DFT results

Formula; Symmetry; Theory; Formation energy [eV/atom]
tetragonal CoZnGe; P4/nmm; DFT-r2SCAN; -0.05
Hf2N2O; I4/mmm; DFT-PBEsol; -2.32